First-principles data

Ca2Ga2Te (R-3m, No. 166) | DFT-r2SCAN | volume of the conventional unit cell (hexagonal axes) 398.7 Å³ | number of atoms in the cell 15